{"compound": "Hf2VS4Se2", "space_group": "Cm, #8", "method": "PBE+D3(BJ)", "remark": "another spin order may be lower", "net moment [μB per formula unit]": 1.09}
{"compound": "ScSeBr", "space_group": "R3m", "method": "r2SCAN+rVV10", "magnetic moment [μB/formula unit]": 0.00}
{"compound": "Cs5Na4Bi", "space_group": "P4/m, #83", "method": "r2SCAN+rVV10", "remark": "the magnetic order is undecided", "total magnetic moment per formula unit [μB]": 1.89}
{"compound": "Rh2Bi3", "space_group": "P6_3/mmc, #194", "method": "DFT (r2SCAN)", "total spin moment per formula unit [μB]": 0.00}
{"compound": "Tb4TeSe3", "space_group": "P63/mmc", "method": "r2SCAN+rVV10", "remark": "4f moments left out", "net moment [μB per formula unit]": 0.00}
{"compound": "Pd12SnBi3", "space_group": "P4/mmm, #123", "method": "DFT (r2SCAN)", "magnetic moment [μB/formula unit]": 0.00}
{"compound": "MnIr8", "space_group": "I4/mmm, #139", "method": "HSEsol", "net moment [μB per formula unit]": 0.84}
{"compound": "YbNiPH", "space_group": "P4/nmm", "method": "DFT (r2SCAN)", "magnetic moment [μB per formula unit]": 0.00}
{"compound": "Gd6NpO12", "space_group": "R-3, #148", "method": "r2SCAN+U", "magnetic moment [μB/formula unit]": 1.00}
{"compound": "CdInBr3", "space_group": "Pnma, #62", "method": "DFT (r2SCAN)", "total spin moment [μB per formula unit]": 0.00}
{"compound": "Zn2MoSiN4", "space_group": "Cm", "method": "DFT (r2SCAN)", "total magnetic moment [μB per formula unit]": 0.00}
{"compound": "Fe2Ga2Te5", "space_group": "Pmn2_1, #31", "method": "r2SCAN+rVV10", "net magnetic moment [μB/formula unit]": 0.00}
{"compound": "PtTi2Te4", "space_group": "C2/m", "method": "r2SCAN+rVV10", "net magnetic moment [μB per formula unit]": 0.00}
{"compound": "Ti3In2", "space_group": "R-3m, #166", "method": "DFT-PBEsol", "remark": "other calculations of this phase find no net moment", "total spin moment [μB per formula unit]": 1.26}
{"compound": "Pb2TiMnO6", "space_group": "P4/mmm, #123", "method": "DFT (LDA)", "remark": "another spin order may be lower", "total magnetic moment [μB/formula unit]": 2.97}
{"compound": "Hf5Mn4Fe", "space_group": "P4/mmm, #123", "method": "DFT (r2SCAN)", "remark": "other calculations of this phase find no net moment", "magnetic moment per formula unit [μB]": 11.05}
{"compound": "Ba2RuTaO6", "space_group": "Fm-3m, #225", "method": "r2SCAN+rVV10", "total magnetic moment per formula unit [μB]": 1.0}
{"compound": "LiPdAlSi", "space_group": "F-43m, #216", "method": "DFT-PBE", "total magnetic moment [μB/formula unit]": 0.00}
{"compound": "BaThTe4", "space_group": "P2_1, #4", "method": "r2SCAN+rVV10", "total spin moment per formula unit [μB]": 0.00}
{"compound": "MnAg3", "space_group": "Pm-3m, #221", "method": "revTPSS", "remark": "not the ground state", "magnetic moment per formula unit [μB]": 4.36}
{"compound": "Ti5Nb5V2", "space_group": "C2/m, #12", "method": "DFT (r2SCAN)", "total spin moment [μB per formula unit]": 0.00}
{"compound": "BaCu", "space_group": "P63/mmc", "method": "DFT-PBEsol", "net magnetic moment [μB per formula unit]": 0.00}
{"compound": "L21 MgNi2Sn", "method": "DFT (r2SCAN)", "magnetic moment per formula unit [μB]": 0.00}
{"compound": "ZrCo5NiGe6", "space_group": "Cmm2, #35", "method": "DFT (r2SCAN)", "remark": "another spin order may be lower", "magnetic moment [μB/formula unit]": 3.66}